Calculated properties

- monoclinic In3Se2S2 in C2/m, (001) biaxial strain, ε = -4.5%: DFT (PBEsol) softest optical mode frequency at q = 0 (negative if unstable) 58.39 cm-1
- Pd2AsO4 in P-1: DFT (r2SCAN) dNN(As–O) 1.80 Å, dNN(Pd–O) 1.97 Å
- hexagonal Ga2PtLa6 in P-62m: DFT (r2SCAN) worst-axis resistivity scaling figure of merit ρ0 × λ 46.8 ×10⁻¹⁶ Ω m²
- tetragonal BiY2O2 in I4/mmm: hybrid DFT (HSE06) softest optical mode frequency at q = 0 (negative if unstable) 58.33 cm-1
- Co7Pt in Fm-3m: DFT (r2SCAN) highest magnetic moment on any atom 2.04 μ_B, spontaneous magnetization 1.74 T, unsigned degree of spin polarisation at EF 68 %, energy by which FM order is favored over the best competing order 128 meV per magnetic atom
- orthorhombic HgRa2F6 in Immm: DFT (r2SCAN) electron density-of-states effective mass 0.67 m0, effective conduction band density of states (300 K) 1.4e+19 cm^-3, gap to the next-higher conduction band 3.94 eV, effective mass of holes 5.9 m0, hole density-of-states effective mass 11 m0, valence-band effective DOS at 300 K 9e+20 cm^-3
- rhombohedral Zn5S2Se2Te in R3m, (10-10) biaxial strain, ε = -1.5%: DFT (r2SCAN) softest optical mode frequency at q = 0 (negative if unstable) 34.75 cm-1
- tetragonal B2CS in I-42d, V_{S}: r2SCAN with HSE06 band edges (remark: further charges may be stable) photoluminescence linewidth at 300 K for recombination of a conduction-band electron with the defect in charge state +1 0.32 eV
- tetragonal AgCsTe in P4/nmm: DFT (r2SCAN) calculated bandgap energy 1.32 eV
- tetragonal FeMn4Ti5 in P4/mmm: DFT (r2SCAN) net magnetic moment μ 0.39 Bohr magnetons per atom
- Al0.375Ga0.625N/In0.125Ga0.875N heterostructure, strained to Al0.0625Ga0.9375N (0001): HSE06 + spin-orbit coupling (remark: this method failed a lab check: barrier for holes) valence band offset ΔEv (positive if lower in the second layer) -0.405 eV
- SrAlF6 in R-3m: hybrid DFT (HSE06) calculated spin-resolved band gap (one channel) 10.78 eV
- ZrV3O9 in Cc: r2SCAN+U crystal density 2.92 g/cm³, energy above the convex hull of competing phases 49 meV atom⁻¹
- La3GeS2 in P-3m1, (11-20) surface, 4.2 Å film: SOGGA (remark: doubtful) electronic density of states near the Fermi level (within about 0.2 eV) 0.479 states/eV per atom
- orthorhombic CuZr2Ge4 in Cmcm: r2SCAN+rVV10 crystal density 7.46 g/cm³, energy above the convex hull of competing phases -6 meV atom⁻¹, atomisation energy per atom 5.21 eV per atom, DOS(EF) 0.27 per eV per atom
- Cd2TaN3 in C2/m: DFT (PBEsol) volume 12.4 Å3/atom
- triclinic RbSb2Br7 in P-1: r2SCAN+rVV10 volume 34.3 Å3/atom
- monoclinic ZnPaBaP3 in P2_1/m: r2SCAN+rVV10 E_above_hull 29 meV atom⁻¹, atomisation energy per atom 4.66 eV per atom, crystal density 5.65 g/cm³, formation energy per atom including spin-orbit coupling -1.098 eV per atom
- monoclinic LaTl3O6 in P2_1/m: DFT (r2SCAN) E_above_hull 41 meV atom⁻¹, atomisation energy per atom 4.21 eV per atom, crystal density 9.80 g/cm³, formation energy per atom including spin-orbit coupling -1.456 eV per atom
- trigonal ZnCdMg2S4 in P3m1, (0001) biaxial strain, ε = +1.2%: DFT (PBEsol) volume 22.5 Å3/atom
- monoclinic ZnSrP in C2/m: PBEsol+D3(BJ) CBM effective mass 0.48 m0
- 4H-tin disulfide: r2SCAN+rVV10 pressure derivative of the highest mode frequency 4.0 cm-1/GPa, mode Grüneisen parameter γ of the highest optical phonon 0.28, lowest mode Grüneisen parameter γi, excluding modes below 50 cm-1 0.1, K 25 GPa; vs observed: SnS2 (berndtite, P-3m1): bulk modulus = 29 GPa (single crystal, isothermal, linear P-V fit to 5 GPa, static compression)
- a-Sc2O3, holes trapped by the film itself, averaged over sites: DFT (r2SCAN) (remark: the same calculation in HSE06 failed its lab check; a learned potential made the glass) trap level Et − Ev (+2/+1) 0.79 eV, trap level Et − Ev (+1/0) 0.24 eV, trap level Et − Ev (+2/0) 0.51 eV
- π-yttrium borate, n-type carriers: HSE06 + spin-orbit coupling thermopower at 300 K for a doping level of 1e+18 cm⁻³ -641 μV/K, thermopower at 300 K for a doping level of 1e+19 cm⁻³ -443 μV/K, thermopower at 300 K for a doping level of 1e+20 cm⁻³ -254 μV/K, thermopower at 300 K for a doping level of 1e+21 cm⁻³ -91 μV/K